Computed values

## AlBiSbInO6 (space group R3), at 2 GPa
GW (G₀W₀@HSE06) results
calculated lowest direct bandgap: 4.725 eV

## tetragonal VFeNi$_6$ (space group #123)
r²SCAN results
V 3d electron count per atom (filled states): 3.9
DOS-weighted average of E − E$_F$ over occupied V 3d states: -2.98 eV
Fe 3d electron count per atom (filled states): 6.5
DOS-weighted average of E − E$_F$ over occupied Fe 3d states: -4.01 eV
Ni 3d electron count per atom (filled states): 8.8
DOS-weighted average of E − E$_F$ over occupied Ni 3d states: -2.47 eV

## monoclinic MnCu$_5$ (space group #12)
r²SCAN results
second-order elastic constant C$_{44}$: 46.0 GPa
second-order elastic constant C$_{55}$: 50.1 GPa
second-order elastic constant C$_{66}$: 69.8 GPa
second-order elastic constant C$_{15}$: 29.8 GPa
second-order elastic constant C$_{25}$: -30.1 GPa
second-order elastic constant C$_{35}$: -1.1 GPa

## monoclinic HfZr$_2$Ni$_2$Pd$_2$P$_4$ (space group #6)
r²SCAN results
Im ε$_{inter}$ at ħω = 0.5 eV: 19
Im ε$_{inter}$ at ħω = 0.75 eV: 22
Im ε$_{inter}$ at ħω = 1 eV: 30
Im ε$_{inter}$ at ħω = 1.25 eV: 26
Im ε$_{inter}$ at ħω = 1.5 eV: 22
Im ε$_{inter}$ at ħω = 2 eV: 22

## half-Heusler MgCuSb (space group #216)
PET-OMat-S (machine-learned potential) results
remark: without LO-TO splitting
maximum zone-center phonon frequency (no LO-TO splitting): 206 1/cm

## hexagonal LaLiIn (space group #194)
OFR2 results
density of electronic states g(E) within roughly 0.2 eV on either side of the Fermi level: 0.891 states/eV per atom

## Pb2CdTeO6 (space group C2/c)
HSE results
calculated direct band gap: 3.75 eV
calculated electronic band gap E$_g$ with SOC included: 3.18 eV
calculated lowest direct bandgap including spin-orbit interaction: 3.73 eV

## Hf3Ir2Sn3 (space group P-62m)
r²SCAN results
⟨V$_{Bader}$⟩(Hf): 13.8 Å^3
⟨V$_{Bader}$⟩(Ir): 23.2 Å^3
⟨V$_{Bader}$⟩(Sn): 23.6 Å^3

## orthorhombic La$_2$CuAg (space group #38)
r²SCAN results
calculated electronic band gap: 0.00 eV

## FeNbTe2 (space group Pmna), double counting: fixed, bands: r2scan, kelvin: 600
r²SCAN+DMFT at 600 K with a fixed double counting results
proportion of states on the magnetic ions at the poorer edge of the DMFT band gap, defined as 0 if the gap is absent or set by a broad band: 0.00 %

## orthorhombic CuMnHfS$_4$ (space group #74)
r²SCAN results
magnetization M: 0.00 μB/atom

## tetragonal ZrPt$_6$Zn (space group #123)
r²SCAN results
Zr-4d N(E$_F$) per eV per Zr atom: 0.17
Pt-5d N(E$_F$) per eV per Pt atom: 0.77
Zn-3d N(E$_F$) per eV per Zn atom: 0.007

## tetragonal MgHfN$_2$ (space group #141), H$_{i}$ defect
HSE results
transition level ε(0/+) measured from the VBM: 1.78 eV
transition level ε(0/+) measured down from the CBM: 0.00 eV

## Ga$_2$AsP (110) with a Zn overlayer
r²SCAN results
interface energy per unit area: 0.76 J/m²

## tetragonal LaPdPtSb$_2$ (space group #129)
r²SCAN results
plasma energy ħω_p: 3.70 eV
RMS Fermi velocity: 6.67 ×10⁵ m/s
resistivity–mean free path product (ρλ): 24.9 ×10⁻¹⁶ Ω m²
min. plasma freq.: 2.35 eV
maximum plasma frequency: 4.22 eV
best-axis ρλ: 19.2 ×10⁻¹⁶ Ω m²

## Ra2Cu3O4Cl2 (space group I4/mmm)
r²SCAN+U results
V$_{zz}$ at the Cl nucleus: 1.35 ×10²¹ V/m²
η of the EFG at Cl: 0.00
Cl quadrupolar coupling constant C$_Q$ (absolute value): 2.67 MHz
highest Cl NQR frequency: 1.33 MHz

## NaAuP (space group C2/m)
r²SCAN results
450 nm reflectance: 37 %
550 nm reflectance: 37 %
633 nm reflectance: 38 %
650 nm reflectance: 37 %

## monoclinic Ba$_3$SiF (space group #12)
r²SCAN+rVV10 results
saturation magnetization: 0.060 T
DOS spin polarization at E$_F$: 73 %

## trigonal Sr$_3$MnSb$_2$O$_9$ (space group #164)
r²SCAN+U results
Sr-4d N(E$_F$) per eV per Sr atom: 0.00
Mn-3d N(E$_F$) per eV per Mn atom: 0.12
Sb-5s N(E$_F$) per eV per Sb atom: 0.005
Sb-5p N(E$_F$) per eV per Sb atom: 0.003
O-2p N(E$_F$) per eV per O atom: 0.009

## tetragonal LaAuInGe$_2$ (space group #119)
GGA-PBEsol results
C$_{33}$: 122.1 GPa
C$_{44}$: 6.34 GPa
Drude plasma energy ħω_p averaged over directions: 4.821 eV
basal-plane Drude plasma energy ħω_p: 4.092 eV
c-axis Drude plasma frequency: 6.019 eV
mean ρ$_0$ × λ over crystal directions: 18.05 10⁻¹⁶ Ω m²

## hexagonal InGaO3 (space group P63/mmc)
r²SCAN results
hole effective mass in the ab plane: 4.1 mₑ
c-axis hole mass m$_h$,c: 1.5 mₑ

## monoclinic MgBe$_2$S$_3$ (space group #9), V$_{Mg}$ defect, at the allowed chemical potentials that minimize its formation energy
r²SCAN with HSE06 band edges results
remark: further charges may be stable
defect formation enthalpy with the Fermi energy at midgap: 1.24 eV

## hexagonal ordered Zr$_{0.5}$Ti$_{0.5}$Zn$_3$ (space group #187)
r²SCAN results
bulk modulus B: 112 GPa

## tetragonal Nb$_2$RhPt (space group #123)
r²SCAN results
shear modulus of elasticity: 102 GPa
Young modulus: 270 GPa
Poisson's ratio ν: 0.32
mass density: 12.7 g/cm^3
modulus of hydrostatic compression: 243 GPa
universal elastic anisotropy index: 1.6

## AlGa3Sb4 (space group P-43m)
r²SCAN+rVV10 results
formation energy from the elements: -0.21 eV per atom

## rhombohedral Lu$_2$O$_3$ (space group #167)
HSE results
a-axis length: 5.648 Å
lattice parameter c: 14.90 Å
mass density: 9.630 g/cm^3
mean nearest-neighbor separation: 2.190 Å
smallest interatomic separation: 2.190 Å
measured: Lu2O3 (phase not stated): density 9.42 g/cm³ (cubic)

## monoclinic Ba$_3$PtAg$_2$ (space group #10)
r²SCAN results
DOS at the Fermi level (SOC included): 0.62 per eV per atom

## cubic Y$_4$Ga$_6$Al$_7$ (space group #229)
r²SCAN results
V$_{zz}$ at the Y nucleus: 5.80 ×10²¹ V/m²
η of the EFG at Y: 0.00
V$_{zz}$ at the Ga nucleus: 2.86 ×10²¹ V/m²
η of the EFG at Ga: 0.00
Ga quadrupolar coupling constant C$_Q$ (absolute value): 11.8 MHz
highest Ga NQR frequency: 5.91 MHz

## rhombohedral In$_3$Ir$_4$Sb$_3$Te$_6$ (space group #146)
an optimally tuned hybrid (PBE-based) results
tuned short-range exact-exchange admixture: 8.9 %
spread Ω of the Wannier function used in the optimal tuning: 2.21 Å²

## C2H5Cu2N5O5S (space group P21/c)
r²SCAN+rVV10 results
V$_{zz}$ at the S nucleus: 1.98 ×10²¹ V/m²
η of the EFG at S: 0.80
S quadrupolar coupling constant C$_Q$ (absolute value): 3.32 MHz
highest S NQR frequency: 1.83 MHz

## monoclinic Ca$_2$Sc$_3$S$_6$ (space group #12)
r²SCAN results
real part of the dielectric constant at a wavelength of 633 nm: 4.8
imaginary permittivity ε″ at 633 nm: 0.33

## monoclinic ordered RbHg$_{0.5}$Cd$_{0.5}$Br$_3$ (space group #12)
r²SCAN+rVV10 results
formation energy from the elements: -1.27 eV per atom